DFT-r2SCAN gives Rh6MnMg5 (No. 65) an average QTAIM charge of Mg of 1.59 e, an average QTAIM charge of Mn of 0.76 e and an average QTAIM charge of Rh of -1.45 e.

DFT-r2SCAN predicts that KBPO4F (No. 9) has an average QTAIM charge of K of 0.91 e, an average QTAIM charge of B of 2.48 e, an average QTAIM charge of P of 3.89 e, an average QTAIM charge of O of -1.60 e and an average QTAIM charge of F of -0.86 e.

r2SCAN+rVV10 predicts that C3H9Li2NO7S (No. 2) has an average QTAIM charge of Li of 0.90 e, an average QTAIM charge of C of 0.67 e, an average QTAIM charge of O of -1.40 e, an average QTAIM charge of N of -1.14 e, an average QTAIM charge of H of 0.34 e and an average QTAIM charge of S of 4.08 e.

r2SCAN+U gives MgFe3P3O12 (No. 1) an average QTAIM charge of Mg of 1.78 e, an average QTAIM charge of Fe of 1.67 e, an average QTAIM charge of P of 3.89 e and an average QTAIM charge of O of -1.54 e.

DFT-r2SCAN predicts that KBiCd2F8 (Pmmm) has an average QTAIM charge of K of 0.88 e, an average QTAIM charge of Bi of 2.27 e, an average QTAIM charge of Cd of 1.53 e and an average QTAIM charge of F of -0.78 e.

DFT-r2SCAN gives PaTc2Ga (P4/mmm) an average QTAIM charge of Pa of 1.08 e, an average QTAIM charge of Tc of -0.48 e and an average QTAIM charge of Ga of -0.12 e.

r2SCAN+rVV10 predicts that ScTl3Sb2S6 (No. 12) has an average QTAIM charge of Tl of 0.60 e, an average QTAIM charge of Sc of 1.85 e, an average QTAIM charge of Sb of 1.31 e and an average QTAIM charge of S of -1.04 e.

DFT-r2SCAN gives GaInPd2Ba (No. 129) an average QTAIM charge of Ba of 1.27 e, an average QTAIM charge of Pd of -0.84 e, an average QTAIM charge of In of 0.22 e and an average QTAIM charge of Ga of 0.20 e.

r2SCAN+rVV10 predicts that HfNF (Pmmn) has an average QTAIM charge of Hf of 2.56 e, an average QTAIM charge of N of -1.75 e and an average QTAIM charge of F of -0.81 e.

DFT-r2SCAN gives GaZnAu2 (No. 123) an average QTAIM charge of Au of -0.59 e, an average QTAIM charge of Zn of 0.62 e and an average QTAIM charge of Ga of 0.55 e.

r2SCAN+U+rVV10 gives KHgCo2Cl8 (P-1) an average QTAIM charge of K of 0.90 e, an average QTAIM charge of Hg of 0.99 e, an average QTAIM charge of Co of 1.28 e and an average QTAIM charge of Cl of -0.56 e.

DFT-r2SCAN gives PtMgLa (No. 62) an average QTAIM charge of La of 1.38 e, an average QTAIM charge of Mg of 1.41 e and an average QTAIM charge of Pt of -2.79 e.

r2SCAN+rVV10 predicts that Ca4S3Cl2 (No. 12) has an average QTAIM charge of Ca of 1.53 e, an average QTAIM charge of S of -1.49 e and an average QTAIM charge of Cl of -0.83 e.

DFT-r2SCAN predicts that Nb2W3 (I4/mmm) has an average QTAIM charge of Nb of 0.71 e and an average QTAIM charge of W of -0.48 e.

DFT-r2SCAN predicts that VCr2S4 (No. 8) has an average QTAIM charge of Cr of 1.36 e, an average QTAIM charge of V of 1.38 e and an average QTAIM charge of S of -1.03 e.

DFT-r2SCAN gives Ag3Ni2Y2 (No. 65) an average QTAIM charge of Y of 1.64 e, an average QTAIM charge of Ni of -1.01 e and an average QTAIM charge of Ag of -0.42 e.